First-principles data

With DD-r²SCANH with spin-orbit coupling, we obtain for Mg2Sn(CN2)N2 (space group P-3m1) an excess of the least direct gap over the band gap by DD-r2SCANH of 0.02 eV.

Calculations on GaNbO4 (space group C2/m) with DD-r²SCANH with spin-orbit coupling yield an excess of the least direct gap over the band gap by DD-r2SCANH of 0.30 eV.

Calculations on K2 O6 P1 Sb1 (space group Pnma, No. 62) with DD-r²SCANH with spin-orbit coupling yield an excess of the least direct gap over the band gap by DD-r2SCANH of 0.00 eV.